Calculated properties

compound & symmetry & theory & remark & result \\
\hline
NiPtFe₆ & P4/mmm, tetragonal & PET-OMat-S (machine-learned potential) & doubtful: it relaxed to a cell whose proportions differ from the given one's by over 8% & cell volume (Z = 1) 98.06 Å³ \\
Hf2Ga3 & Cmcm & DFT (PBEsol) & - & unit cell volume 348.8 Å³; number of formula units Z 4; volume per atom 17.44 Å³ \\
Pd₂Ni₂Ti₂ZrAs₄ & Pm, monoclinic & r2SCAN meta-GGA & - & volume of the conventional unit cell 178.1 Å³; number of formula units Z 1 \\
Ru₂SrGeAs & I4mm, tetragonal & DFT-LDA & - & unit cell volume 183.1 Å³; number of formula units Z 2 \\
Cu4PtAl5 & P4/mmm & DFT (PBEsol) & - & cell volume V 132.7 Å³; number of atoms in the cell 10 \\
HfMg₄Cu₃O₁₂ & Im3̄, cubic & r2SCAN meta-GGA & - & cell volume V 396.4 Å³; number of atoms in the cell 40; volume per atom 9.910 Å³ \\
Mg3Ir2Ga3 & P-6m2 & DFT (PBE) & - & conventional cell volume 137.0 Å³; number of atoms in the cell 8 \\
Re₄LaP₁₂ & Im3̄, cubic & r2SCAN meta-GGA & - & volume of the conventional unit cell 558.3 Å³; number of atoms in the cell 34 \\